According to r²SCAN, orthorhombic scandium tantalate (ScTaO4) (Pnc2) has a computed E_g of the non-polar reference phase of 4.19 eV.
According to r²SCAN, rhombohedral magnesium zirconate (MgZrO3) (R3c) has a computed E_g of the non-polar reference phase of 3.62 eV.
At the r2SCAN+rVV10 level, monoclinic tin selenohypodiphosphate (Sn2P2Se6) (Pc) shows a computed E_g of the non-polar reference phase of 1.36 eV.
According to r2SCAN+U, rhombohedral gallium aluminum vanadium oxide (GaAl2VO6) (R3) has a computed E_g of the non-polar reference phase of 1.83 eV.
At the r2SCAN+rVV10 level, monoclinic NH4NaPO3F·H2O (Pc) shows a computed E_g of the non-polar reference phase of 5.41 eV.
At the r2SCAN+rVV10 level, monoclinic KLaGeS4 (P2_1) shows a computed E_g of the non-polar reference phase of 2.56 eV.
According to r²SCAN, wurtzite-stannite Cu2MnGeS4 has a computed E_g of the non-polar reference phase of 0.39 eV.